Computed values

r²SCAN run on CaAgBiF6 (space group P42nm, tetragonal) finished: average electronic dielectric constant = 2.53
r²SCAN+rVV10 and r²SCAN run on Ag2MgSnTe4 (space group I-42m, tetragonal) finished: average electronic dielectric constant = 9.54
r²SCAN run on BaSrYSbO6 (space group F-43m, cubic) finished: average electronic dielectric constant = 3.81
r²SCAN run on AgBi2CuO2S2 (space group P-4m2, tetragonal) finished: average electronic dielectric constant = 10.10
r²SCAN run on hexagonal barium titanium oxide (space group P63/mmc, hexagonal) finished: average electronic dielectric constant = 5.45; vs measured: BaTiO3 (P4mm): electronic permittivity = 5.4
r²SCAN+rVV10 and r²SCAN run on In3AsSe2S (space group Pmn21) finished: average electronic dielectric constant = 7.51